Simulation summary

1. TiMn3Ga2C2 (P3m1): r2SCAN volume 11.8 Å³ per atom
2. BaRhIn2(001) (Cmcm), terminated by In over BaRh: r2SCAN outer atoms move out from slab middle (In) -0.13 Å